1. Cr2VO6 (Pbcn, #60): r2SCAN+U magnetisation 0.63 T, spin polarisation at Fermi level 100 %
2. C18H15Cl3PSb (P-1, #2): r2SCAN+rVV10 mean Bader charge (C) -0.14 e, mean Bader charge (Sb) 1.51 e, mean Bader charge (P) 1.84 e, mean Bader charge (H) 0.07 e, mean Bader charge (Cl) -0.61 e
3. P-3m1 Sb2Te(0001) with a Fm-3m Ni(111) overlayer: r2SCAN+rVV10 work of separation 1.80 J/m², shortest distance across 2.55 Å, contact potential 0.56 eV
4. SrCo(AsO4)(OH) (P212121, #19): r2SCAN+U elastic constant (C44) 37.3 GPa, elastic constant (C55) 40.3 GPa, elastic constant (C66) 50.3 GPa
5. Ni5GeP (P4/mmm, #123): r2SCAN elastic constant (C11) 311 GPa, elastic constant (C12) 154 GPa, elastic constant (C13) 170 GPa, elastic constant (C33) 288 GPa, elastic constant (C44) 95.9 GPa, elastic constant (C66) 73.9 GPa
6. PdCuAu (I4mm, #107): r2SCAN colour CIELAB (L*) 82, colour CIELAB (a*) 0.00, colour CIELAB (b*) 5, colour CIELAB (C*) 5
7. LiUBO5 (P21/c), neutral O vacancy (site 2 of 5), 32-atom cell, from the pure elements: r2SCAN (remark: doubtful: it includes the strain energy of another functional's geometry) defect formation energy 4.15 eV
8. Na2AgAlP2 (Ibam, #72): r2SCAN shifted to the HSE06 gap refractive index at 589 nm (along a) 3.23, refractive index at 589 nm (along b) 3.03, refractive index at 589 nm (along c) 3.41